First-principles data

1. spinel ZnGa2O4 (Fd-3m): G0W0@r2SCAN onset of fast impact ionization (II) by conduction electrons in one-shot GW 12.9 eV, G0W0 onset energy for rapid impact ionization by hot holes 12.1 eV, hot-electron lifetime 15 eV above the conduction band edge (G0W0) 4.12 fs, calculated G₀W₀ bandgap Eg entering the impact ionisation rates 4.98 eV